Calculated properties

[r²SCAN+rVV10] triclinic C16H15NO (P1): hole mass (along a) = 1.4 m_e
[r²SCAN with spin–orbit coupling] monoclinic Ba2ZnBiP (P2_1/m) (remark: The undoped crystal's own electrons and holes change the coefficient by 10 μV/K or more up to 10¹⁸ per cm³ at 600 K and up to 10¹⁹ at 900 K, and the second set's often at heavier doping and lower temperature too. Those values hang on the gap, and on giving electrons and holes the same relaxation time. r2SCAN usually makes a gap too narrow. HSE06 gives these bands a gap of 0.64 eV): undoped Seebeck coefficient (third, 300 K) = 46 μV/K, undoped Seebeck coefficient (third, 600 K) = -76 μV/K, undoped Seebeck coefficient (third, 900 K) = -125 μV/K
[r2SCAN] tetragonal Ca2CuNSe (P4/mmm): electron Frohlich coupling = 1.07, electron polaron binding = 40 meV, electron polaron mass = 0.48 m_e, hole Frohlich coupling = 1.64, hole polaron binding = 63 meV, hole polaron mass = 1.4 m_e
[PBEsol+D3] monoclinic CsSnH2Br (Cm): mean electron effective mass = 0.45 electron masses
[HSE06] monoclinic MgTi2O5 (P2_1): theoretical band gap = 4.63 eV [experimental value: MgTi2O5 (Cmcm): band gap 3.6 eV (298 K)]
[r2SCAN] (0001)-oriented hexagonal Zr10In3Sb3 surface (P-62m): surface energy = 1.45 J/m²
[r²SCAN+rVV10] GaxAl1−xSb (x = 0.622) (F-43m), randomly substituted solid solution: mixing energy = 3.4 meV/atom, interaction parameter = 0.029 eV per shared site, density = 5.07 g/cm³, volume above Vegard's law = 0.1 %
[r2SCAN] orthorhombic BaMgPd2 (Pmmn): wavelength (dip in reflectance) = 450 nm, reflectance (dip in reflectance) = 39 %
[r2SCAN] TaIrCo4 (F-43m), +1.5% biaxial strain in the (001) plane: net magnetic moment = 1.25 μB per atom
[r2SCAN] cubic LaAgZn2 (F-43m): interband ε2 (0.5 eV) = 48, interband ε2 (0.75 eV) = 34, interband ε2 (1 eV) = 29, interband ε2 (1.25 eV) = 49, interband ε2 (1.5 eV) = 38, interband ε2 (2 eV) = 14
[r²SCAN+U] monoclinic Zn3MnF8 (Cm): bulk modulus = 70 GPa
[r²SCAN+rVV10] triclinic NbSbF10 (P-1): formation energy = -2.91 eV per atom
[GW (G0W0@r²SCAN)] monoclinic LiInMo2O8 (C2/c): theoretical least direct gap = 4.75 eV, quasiparticle weight at valence top = 0.74, quasiparticle weight at conduction bottom = 0.78, theoretical band gap with spin-orbit coupling = 4.68 eV, theoretical least direct gap with spin-orbit coupling = 4.74 eV
[r²SCAN with spin–orbit coupling] wurtzite CdO (remark: The undoped crystal's own electrons and holes change the coefficient by 10 μV/K or more up to 10¹⁹ per cm³ at 300 K, up to 10²⁰ at 600 K and up to 10²⁰ at 900 K, and the second set's often at heavier doping and lower temperature too. Those values, of which some even have their sign reversed, hang on the gap, and on giving electrons and holes the same relaxation time. r2SCAN usually makes a gap too narrow. HSE06 gives these bands a gap of 1.10 eV): undoped Seebeck coefficient (a, 300 K) = -225 μV/K, undoped Seebeck coefficient (a, 600 K) = -127 μV/K, undoped Seebeck coefficient (a, 900 K) = -102 μV/K, undoped Seebeck coefficient (c, 300 K) = -248 μV/K, undoped Seebeck coefficient (c, 600 K) = -148 μV/K, undoped Seebeck coefficient (c, 900 K) = -123 μV/K
[r²SCAN+rVV10] R-3m PtCoO2(01-12)/F-43m CdTe(110): shortest distance across = 2.45 Å, interface dipole = 0.487 eV
[r2SCAN] tetragonal TbBi2O4Br (P4/mmm), temp. 600 K: lattice thermal conductivity = 3.3 W/(m K), isotopically pure lattice thermal conductivity = 3.3 W/(m K), lattice thermal conductivity in 100 nm grains = 2.7 W/(m K), lattice thermal diffusivity = 1.4 mm²/s, isochoric heat capacity = 2.27 MJ/(m³ K), heat capacity weighted anharmonic linewidth percent of frequency = 6.3
[r2SCAN] delta-AuSn (P6_3/mmc): bulk modulus = 86 GPa
[r²SCAN with spin–orbit coupling] Ca3WO5Cl2 (Pnma): valence spin splitting = 0.00 meV, valence spin splitting coefficient α = 0.00 eV Å, conduction spin splitting = 0.00 meV, conduction spin splitting coefficient α = 0.00 eV Å
[r2SCAN] triclinic MgMnMo2O8 (P-1), 2/2 superlattice (remark: not the ground state; doubtful): hole mass (harmonic mean over directions) = 4.355 m_e
[r²SCAN+rVV10] cubic Rb6Na4Tl12Pb (Im-3): density = 6.91 g/cm³, energy above competing phases = -2 meV/atom, cohesive energy = 1.97 eV/atom, states at Fermi level = 0.21 per eV per atom
[r²SCAN shifted to the HSE06 gap] monoclinic RbBiClF3 (C2/m): onset of direct absorption at 1 per μm = 5.72 eV, theoretical onset above band gap = 0.41 eV, onset of direct absorption at 10 per μm = 5.82 eV, direct absorption at 589 nm = 0.00 per μm, efficiency of an ideal solar cell 0.5 μm thick by direct absorption = 0.0 %
[r2SCAN] orthorhombic Sr2TaN3 (Cmcm): electron density of states mass = 0.62 m_e, effective density of conduction states at 300 K = 1.2e+19 per cm³, distance to the next conduction band = 1.10 eV, hole mass = 0.72 m_e, hole density of states mass = 1.5 m_e, effective density of valence states at 300 K = 4.4e+19 per cm³
[r2SCAN] rhombohedral MgHf2Rh4Sn (R-3m): wavelength (dip in reflectance) = 530 nm, reflectance (dip in reflectance) = 37 %
[r²SCAN+rVV10] Pm-3m BaZrO3(100)/P6_3/mmc Ru(10-10) (remark: it rests on a soft mode; an idealized interface; this method failed its lab check): inverse interface capacitance with relaxed ions = 0.7 m²/F, added equivalent oxide thickness with relaxed ions = 0.2 Å
[r2SCAN] monoclinic Ca2CrN3 (C2/c): elastic constant (C11) = 160 GPa, elastic constant (C12) = 45.2 GPa, elastic constant (C13) = 70.3 GPa, elastic constant (C22) = 208 GPa, elastic constant (C23) = 52.1 GPa, elastic constant (C33) = 212 GPa
[PBEsol+DMFT] tetragonal Mn4Fe3Ni (P4/mmm): largest lasting moment of a d shell in the paramagnet = 3.253 μB, largest instantaneous moment of a d shell = 3.482 μB
[HSE06] Zn5Se4S (R3m), S vacancy (remark: further charges may be stable): transition level above valence band (+2/0) = 1.36 eV, transition level below conduction band (+2/0) = 1.09 eV, transition level above valence band (0/-2) = 2.43 eV, transition level below conduction band (0/-2) = 0.03 eV
[TASK] trigonal Co2PtNi3 (P3m1), -2.4% equibiaxial strain in (0001): density of states within about 0.2 eV of the Fermi level = 0.999 states/eV per atom, spin polarisation near the Fermi level = -75.14 %, largest spin moment on one atom = 1.998 μB
[MACE-MPA-0 (machine-learned potential)] orthorhombic ZnTa2O6 (Imm2) (remark: without LO-TO splitting): highest zone-center phonon frequency = 890 cm⁻¹
[r²SCAN+rVV10] triclinic C6H4FeN3O4S (P-1): elastic constant (C44) = 2.7 GPa, elastic constant (C55) = 5.5 GPa, elastic constant (C66) = 6.1 GPa, elastic constant (C14) = 0.0 GPa, elastic constant (C15) = -0.9 GPa, elastic constant (C16) = 3.6 GPa
[HISS+SOC] hexagonal Sc3RuAl3Sn2 (P-62m), Lu-on-Sc substitution (Lu_Sc), substituted fraction x = 1/9: density of states within about 0.4 eV of the Fermi level = 0.165 states/eV per atom
[r²SCAN+U] triclinic MgV2O2(PO4)2 (P1): net magnetic moment = 0.13 μB per atom